- orthorhombic O5 Ru1 W1 (space group Pmma): DFT-PBEsol cell volume 179.6 Å³, number of formula units Z 2
- V2Ni (space group I4/mmm): DFT (r2SCAN) cell volume 75.60 Å³, number of formula units Z 2
- Na4CuO3 (space group Cc): DFT (r2SCAN) cell volume 450.8 Å³, number of formula units Z 4, volume per atom 14.09 Å³
- monoclinic Hf1 N8 Si4 Zr1 (space group Pm): DFT-PBEsol cell volume 171.2 Å³, number of formula units Z 1
- tetragonal F1 Lu1 S1 (space group P4/nmm): DFT-PBEsol cell volume 89.74 Å³, number of atoms in the cell 6
- monoclinic N1 Sb1 (space group C2/m): r2SCAN+D3(BJ) cell volume 241.4 Å³, number of atoms in the cell 8, volume per atom 30.18 Å³
- WZ AlAs: CHGNet 0.3.0 (machine-learned potential) cell volume 94.20 Å³, number of formula units Z 2
- In2AlSb3 (space group P3m1): SevenNet-l3i5+D3(BJ) (machine-learned potential) cell volume (Z = 1) 197.8 Å³